compound; symmetry; theory; remark; Pugh's ductility index (B/G); compressional wave velocity [km s⁻¹]; transverse speed of sound [km s⁻¹]; average acoustic velocity [km s⁻¹]; Debye temperature [K]; minimal lattice thermal conductivity (k_min) [W/m-K]
ScCo2Zn; Cmcm; r2SCAN; metallic, and in good metals electrons carry most of the heat; 2.71; 4.92; 2.45; 2.75; 341; 0.95